Computed values

With r²SCAN, we obtain for Rh1 Sb5 Ti10 (I422, No. 97) a unit cell volume of 577.6 Å³ and a number of formula units Z of 2.

Calculations on CsI (Fm-3m) with WC yield a unit-cell volume (Z = 4) of 450.5 Å³.

With r²SCAN, we obtain for Al5 Mn4 Ru1 (P4/m, No. 83) a conventional cell volume (10 atoms) of 137.9 Å³.

With HSEsol, we obtain for Cl6 Hf1 K1 Tl1 (Pc, No. 7) a unit cell volume (18 atoms) of 527.8 Å³.

With r²SCAN, we obtain for Cu1 Dy1 Si1 (P6_3/mmc, No. 194) a cell volume V (Z = 2) of 110.6 Å³ and a volume per atom of 18.44 Å³.

With PBE+D3(BJ), we obtain for ordered InP0.5As0.5 (P3m1, No. 156) a cell volume V (12 atoms) of 327.9 Å³.

With GGA-PBEsol, we obtain for C1 N3 Ti4 (Amm2, No. 38) a cell volume of 156.3 Å³, a number of formula units Z of 2 and a volume per atom of 9.766 Å³.

Calculations on Th3AsO5 (C2/m) with r2SCAN+rVV10 yield a volume of the unit cell of 576.0 Å³, a number of atoms in the cell of 36 and a volume per atom of 16.00 Å³.

Calculations on H2 Mg1 O2 (Cm, No. 8) with MACE-MPA-0 (machine-learned potential) yield a volume of the conventional unit cell of 161.3 Å³ and a number of atoms in the cell of 20.

Calculations on antifluorite Na2S (Fm-3m) with r2SCAN0 yield a unit-cell volume of 273.8 Å³ and a number of atoms in the cell of 12.

Calculations on Al1 As1 In2 P2 (P3m1, No. 156) with PET-OMat-S (machine-learned potential) yield a volume of the conventional unit cell of 152.5 Å³, a number of formula units Z of 1 and a volume per atom of 25.42 Å³.

With r²SCAN, we obtain for B1 N2 Sc1 (Pmc2_1, No. 26) a cell volume (8 atoms) of 77.28 Å³.

Calculations on Ge4 Si1 Sn3 (P-43m, No. 215) with optB88-vdW yield a cell volume of 226.9 Å³ and a number of formula units Z of 1.

With HSE, we obtain for Ba2 O16 Te7 (C2, No. 5) a unit cell volume (50 atoms) of 1033 Å³.

Calculations on HfO2 (Pa-3) with GGA-PBEsol yield a volume of the unit cell of 136.4 Å³ and a number of atoms in the cell of 12.

Calculations on As2 B5 N3 (Amm2, No. 38) with HSE yield a volume of the conventional unit cell (20 atoms) of 217.4 Å³.